Q: What does r²SCAN give for Sr4Po3S [Pm-3m]?
A: The minimum optical phonon frequency ω_min at the Γ point (imaginary modes negative) is -47.27 cm-1, the average ε∞ is 5.642, the mean long-wavelength refractive index is 2.375 and the optical anisotropy Δn (ne − no) is 0.000.